compound & symmetry & method & result \\
\hline
monoclinic C₈H₁₂BrN₃O₃S & P2₁, no. 4 & r2SCAN+rVV10 & elastic constant (C46) -1.0 GPa \\
rhombohedral Y₃IrO₆ & R-3, no. 148 & r²SCAN & elastic constant (C15) 3.2 GPa \\
orthorhombic Rb₄Au₂SbP & Amm2, no. 38 & r2SCAN+rVV10 & elastic constant (C44) 2.9 GPa; elastic constant (C55) 15.6 GPa; elastic constant (C66) 4.6 GPa \\
monoclinic Hf₂CuGa₃ & Cm, no. 8 & r²SCAN & elastic constant (C11) 238 GPa; elastic constant (C12) 116 GPa; elastic constant (C13) 46.0 GPa; elastic constant (C22) 199 GPa; elastic constant (C23) 115 GPa; elastic constant (C33) 230 GPa \\
tetragonal Mg₅Pt₄Zn₄ & I4/m, no. 87 & r²SCAN & elastic constant (C16) 1.3 GPa \\
Mg3Ga2Al & Ibam & r²SCAN & elastic constant (C11) 94.2 GPa; elastic constant (C12) 35.5 GPa; elastic constant (C13) 35.4 GPa; elastic constant (C22) 118 GPa; elastic constant (C23) 31.6 GPa; elastic constant (C33) 86.1 GPa \\
tetragonal ZnIrSbO₆ & P4₂nm, no. 102 & r²SCAN & elastic constant (C11) 259 GPa; elastic constant (C12) 182 GPa; elastic constant (C13) 155 GPa; elastic constant (C33) 427 GPa; elastic constant (C44) 103 GPa; elastic constant (C66) 179 GPa \\
orthorhombic V₄Mn₃Ga & Pmmm, no. 47 & r²SCAN & elastic constant (C11) 161 GPa; elastic constant (C12) 63.5 GPa; elastic constant (C13) 48.9 GPa; elastic constant (C22) 222 GPa; elastic constant (C23) 22.8 GPa; elastic constant (C33) 220 GPa \\
monoclinic SrMg₃SnN₄ & Cm, no. 8 & r²SCAN & elastic constant (C11) 163 GPa; elastic constant (C12) 57.9 GPa; elastic constant (C13) 93.7 GPa; elastic constant (C22) 218 GPa; elastic constant (C23) 59.0 GPa; elastic constant (C33) 158 GPa \\
monoclinic Y₄RhBi & P2₁/m, no. 11 & r²SCAN & elastic constant (C44) 29.8 GPa; elastic constant (C55) 32.5 GPa; elastic constant (C15) -17.0 GPa; elastic constant (C35) 4.8 GPa \\
rock-salt ThSb & - & r2SCAN+rVV10 & elastic constant (C11) 219 GPa; elastic constant (C12) 20.9 GPa; elastic constant (C44) 14.1 GPa \\
rhombohedral Sb₄Se₃ & R-3m, no. 166 & r2SCAN+rVV10 & elastic constant (C11) 89.4 GPa; elastic constant (C12) 30.3 GPa; elastic constant (C13) 23.6 GPa; elastic constant (C33) 32.2 GPa; elastic constant (C44) 23.4 GPa; elastic constant (C14) -11.9 GPa \\
tetragonal Sr₄AlP₄ & P4₂/nmc, no. 137 & r2SCAN+rVV10 & elastic constant (C11) 81.7 GPa; elastic constant (C12) 46.1 GPa; elastic constant (C13) 30.5 GPa; elastic constant (C33) 86.4 GPa; elastic constant (C44) 24.8 GPa; elastic constant (C66) 38.4 GPa \\
Sr2CaZn3 & P4/mmm & r²SCAN & elastic constant (C11) 51.0 GPa; elastic constant (C12) 19.3 GPa; elastic constant (C13) 20.4 GPa; elastic constant (C33) 49.9 GPa; elastic constant (C44) 22.0 GPa; elastic constant (C66) 25.0 GPa \\
orthorhombic Ba₂BiInTe₅ & Cmc2₁, no. 36 & r2SCAN+rVV10 & elastic constant (C44) 14.2 GPa; elastic constant (C55) 30.0 GPa; elastic constant (C66) 17.9 GPa \\
tetragonal YMgSb₂ & P4/nmm, no. 129 & r2SCAN+rVV10 & elastic constant (C11) 105 GPa; elastic constant (C12) 42.6 GPa; elastic constant (C13) 33.3 GPa; elastic constant (C33) 106 GPa; elastic constant (C44) 29.6 GPa; elastic constant (C66) 45.7 GPa \\
hexagonal Ca₃AuIn₃Si₂ & P-62m, no. 189 & r²SCAN & elastic constant (C11) 113 GPa; elastic constant (C12) 34.9 GPa; elastic constant (C13) 33.5 GPa; elastic constant (C33) 123 GPa; elastic constant (C44) 49.6 GPa \\
FeAsO & P21/c & r²SCAN & elastic constant (C44) 38.7 GPa; elastic constant (C55) 48.6 GPa; elastic constant (C66) 26.6 GPa; elastic constant (C15) -15.2 GPa; elastic constant (C25) -24.9 GPa; elastic constant (C35) -8.4 GPa \\
monoclinic Cu₇Ag & C2/m, no. 12 & r²SCAN & elastic constant (C46) 11.6 GPa \\
orthorhombic LaZn₂In & Cmcm, no. 63 & r²SCAN & elastic constant (C11) 129 GPa; elastic constant (C12) 38.6 GPa; elastic constant (C13) 45.9 GPa; elastic constant (C22) 144 GPa; elastic constant (C23) 19.7 GPa; elastic constant (C33) 111 GPa \\
SrRh2InSn & P4/nmm & r²SCAN & elastic constant (C11) 132 GPa; elastic constant (C12) 63.5 GPa; elastic constant (C13) 86.0 GPa; elastic constant (C33) 135 GPa; elastic constant (C44) 30.4 GPa; elastic constant (C66) 36.1 GPa \\
triclinic C₁₅H₁₆O₄S & P-1, no. 2 & r2SCAN+rVV10 & elastic constant (C24) -0.3 GPa; elastic constant (C25) 1.9 GPa; elastic constant (C26) -2.1 GPa; elastic constant (C34) -2.3 GPa; elastic constant (C35) 0.8 GPa; elastic constant (C36) -2.1 GPa \\
ZnInGaO4 & Cmcm & r²SCAN & elastic constant (C44) 77.6 GPa; elastic constant (C55) 27.3 GPa; elastic constant (C66) 50.5 GPa \\
orthorhombic LaAg₇Al₅ & Imm2, no. 44 & r²SCAN & elastic constant (C11) 163 GPa; elastic constant (C12) 57.1 GPa; elastic constant (C13) 58.3 GPa; elastic constant (C22) 171 GPa; elastic constant (C23) 60.6 GPa; elastic constant (C33) 181 GPa \\